Simulation summary

formula	space group	functional	result
Ba2Al7Sn	P-4m2, No. 115	DFT-PBEsol	unit cell volume 239.9 Å³; number of atoms in the cell 10
FeNiB2	Amm2	DFT (r2SCAN)	unit cell volume (Z = 2) 63.76 Å³; volume per atom 7.970 Å³
YAgSe2	P212121	r2SCAN+D3(BJ)-ATM+SOC	unit cell volume (16 atoms) 392.6 Å³; volume per atom 24.54 Å³
half-Heusler ZrCoBi	-	DFT (r2SCAN)	unit cell volume 236.5 Å³; number of formula units Z 4